Simulation summary

Within PET-OMat (a learned potential that was trained on PBE), at its own relaxed structure and not DFT's, BeAl6O10 (P21/c) is found to have a volume of the unit cell of 1214 Å³ and a number of atoms in the cell of 136.
Within HSEsol, Ag32Zr8Se31S (Cm) is found to have a unit cell volume of 3626 Å³ and a number of atoms in the cell of 144.
Within PET-MAD-S 1.6 (machine-learned potential), In2Al5As5P2 (R3m) is found to have a volume of the unit cell (hexagonal axes, 42 atoms) of 995.2 Å³.
Within DFT (LDA), Al2Ga2PAs3 (R3m) is found to have a cell volume V (hexagonal axes, 24 atoms) of 520.0 Å³.
Within MACE-MPA-0 (machine-learned potential), KRbSn2S3 (R-3m) is found to have a unit cell volume (hexagonal axes) of 771.8 Å³ and a number of atoms in the cell of 21.
K2CuAs (Cmcm) was studied in DFT-r2SCAN, where its cell volume (16 atoms) equals 443.7 Å³ and its volume per atom equals 27.73 Å³.
MnCoNi3 (Cm) was studied in DFT-r2SCAN, where its conventional cell volume (10 atoms) equals 112.6 Å³.
Within DFT-r2SCAN, AgCuHgGeTe4 (I-4) is found to have a unit cell volume of 486.3 Å³ and a number of atoms in the cell of 16.
Within DFT-r2SCAN, KIn2GaI4 (P2/m) is found to have a cell volume of 331.7 Å³ and a number of formula units Z of 1.
BiNiO(AsO4) (P-1) was studied in r2SCAN+U+rVV10, where its volume of the unit cell equals 205.0 Å³ and its number of formula units Z equals 2.
Within DFT-r2SCAN, Mg3SiSe (P3m1) is found to have a unit cell volume of 110.9 Å³ and a number of atoms in the cell of 5.
Within rev-vdW-DF2, rock-salt CdS (Fm-3m) is found to have a volume of the conventional unit cell of 162.8 Å³ and a number of atoms in the cell of 8.
Al2NbB4 (Immm) was studied in DFT-r2SCAN, where its volume of the conventional unit cell (14 atoms) equals 134.1 Å³ and its volume per atom equals 9.581 Å³.
Within DFT-HSE06, Ba4SrTe5 (R-3m) is found to have a unit-cell volume (hexagonal axes) of 1272 Å³, a number of atoms in the cell of 30 and a volume per atom of 42.41 Å³.
GeSi3O8 (P321) was studied in DFT-r2SCAN, where its cell volume V equals 385.7 Å³, its number of formula units Z equals 2 and its volume per atom equals 16.07 Å³.
Within DFT-PBEsol, InGaN2 (P-4m2) is found to have a unit cell volume of 54.32 Å³ and a number of formula units Z of 1.
GeBiSe3 (R-3) was studied in DFT (LDA), where its cell volume V (hexagonal axes, Z = 6) equals 776.4 Å³ and its volume per atom equals 25.88 Å³.
CsNaAg2Se2 (P-3m1) was studied in DFT-PBEsol, where its cell volume equals 155.5 Å³, its number of formula units Z equals 1 and its volume per atom equals 25.92 Å³.
Within DFT (LDA), Ni2TaAl (Fm-3m) is found to have a unit cell volume of 201.9 Å³ and a number of formula units Z of 4.
Within DFT-r2SCAN, β-tellurium trioxide is found to have a unit-cell volume (hexagonal axes) of 275.6 Å³ and a number of atoms in the cell of 24.
Within r2SCAN+rVV10, HfSeS (I4/m) is found to have a unit-cell volume of 638.6 Å³ and a number of atoms in the cell of 24.
La3SbBi2 (P-3m1) was studied in DFT-r2SCAN, where its volume of the unit cell equals 218.4 Å³, its number of formula units Z equals 1 and its volume per atom equals 36.41 Å³.
Within DFT-HSE06, Ta2Nb4C3 (P-3m1) is found to have a conventional cell volume (Z = 1) of 124.6 Å³.
In2GaBSb3P (Pmm2) was studied in DFT-r2SCAN, where its unit-cell volume equals 212.5 Å³ and its number of formula units Z equals 1.
Within DFT-HSE06, Ga2AlN2Sb (P3m1) is found to have a unit cell volume of 194.1 Å³ and a number of atoms in the cell of 12.
Y3InN4 (I4/mmm) was studied in PET-OMAD-S (machine-learned potential), where its conventional cell volume (Z = 2) equals 223.1 Å³ and its volume per atom equals 13.94 Å³.
CdZnSn2O6 (R3) was studied in DFT-r2SCAN, where its unit cell volume (hexagonal axes) equals 367.0 Å³ and its number of atoms in the cell equals 30.
Within DFT-r2SCAN, TiMoN2 (P63/mmc) is found to have a cell volume of 78.48 Å³ and a number of formula units Z of 2.
TiSn2O4 (P42/mbc) was studied in r2SCANh, where its unit cell volume (Z = 4) equals 428.4 Å³.
Sc4SnAsTe2 (P2/m) was studied in r2SCAN+rVV10, where its volume of the conventional unit cell (8 atoms) equals 192.4 Å³.
CaNiGeSi2 (I4mm) was studied in mBEEF, where its volume of the unit cell (Z = 2) equals 165.9 Å³.
Ir2Co3PtAl2 (Pmmm) was studied in PET-OMat-S (machine-learned potential), where its conventional cell volume equals 104.2 Å³ and its number of formula units Z equals 1.